First-principles data

* V3PdN (Pm-3m, #221): HSE12s average DOS within approximately ±0.2 eV of the Fermi level 0.656 states/eV per atom, single-crystal elastic constant C11 -24.75 GPa, single-crystal elastic constant C12 381.3 GPa, single-crystal elastic constant C44 20.39 GPa
* Sr2Mn2SnO8 (C2/m, #12): DFT-HSE06 high-frequency relative permittivity 4.23, refractive index 2.06, birefringence Δn 0.384, below-gap reflectance 0.120, αe 21.5 Å³ per formula unit